Computed values

[DFT-r2SCAN] GaMnIO6 [P-31c, #163]: formation energy relative to the convex hull = 160 meV atom⁻¹, cohesive energy per atom = 3.90 eV per atom, ρ = 5.63 g/cm3, formation energy per atom including spin-orbit coupling = -1.185 eV per atom
[r2SCAN+U] NiCuP2O7 [P-1, #2]: formation energy relative to the convex hull = 0.0 meV atom⁻¹, ρ = 4.20 g/cm3
[r2SCAN+U] Fe4YGd3O12 [Pm, #6]: formation energy relative to the convex hull = 1 meV atom⁻¹, ρ = 7.06 g/cm3
[DFT-r2SCAN] K2RbH3 [Immm, #71]: formation energy relative to the convex hull = 5 meV atom⁻¹, cohesive energy per atom = 1.85 eV per atom, ρ = 1.91 g/cm3
[r2SCAN+rVV10] C2H6N8O5 [P-1, #2]: formation energy relative to the convex hull = 690 meV atom⁻¹, cohesive energy per atom = 3.92 eV per atom, ρ = 1.91 g/cm3
[r2SCAN+rVV10] Hg6Cs2S7 [P4_2nm, #102]: formation energy relative to the convex hull = 5 meV atom⁻¹, cohesive energy per atom = 2.38 eV per atom, ρ = 6.87 g/cm3, formation energy per atom including spin-orbit coupling = -0.552 eV per atom [experiment: density 6.94 g/cm³ (tetragonal, calculated from X-ray cell)]
[r2SCAN+rVV10] KLiPu2Cl8 [P2/m]: formation energy relative to the convex hull = 94 meV atom⁻¹, cohesive energy per atom = 4.04 eV per atom, ρ = 3.95 g/cm3, formation energy per atom including spin-orbit coupling = -2.319 eV per atom
[r2SCAN+rVV10] PaCoTe2 [R3m, #160]: formation energy relative to the convex hull = 151 meV atom⁻¹, cohesive energy per atom = 4.85 eV per atom, ρ = 7.97 g/cm3, formation energy per atom including spin-orbit coupling = -0.644 eV per atom
[DFT-r2SCAN] Gd2WO6 [C2/c]: formation energy relative to the convex hull = 0.0 meV atom⁻¹, cohesive energy per atom = 6.92 eV per atom, ρ = 8.32 g/cm3, formation energy per atom including spin-orbit coupling = -3.238 eV per atom [experiment: formation enthalpy -2824 kJ/mol]
[r2SCAN+U] RaLaCuO5B [P4bm, #100]: formation energy relative to the convex hull = 0.0 meV atom⁻¹, ρ = 7.15 g/cm3, formation energy per atom including spin-orbit coupling = -2.760 eV per atom
[r2SCAN+U+rVV10] Cs2AgMnCl5 [Cmc21]: formation energy relative to the convex hull = 64 meV atom⁻¹, ρ = 3.73 g/cm3
[r2SCAN+rVV10] RbKMg2Bi2 [P4mm]: formation energy relative to the convex hull = 3 meV atom⁻¹, cohesive energy per atom = 2.36 eV per atom, ρ = 4.79 g/cm3, formation energy per atom including spin-orbit coupling = -0.595 eV per atom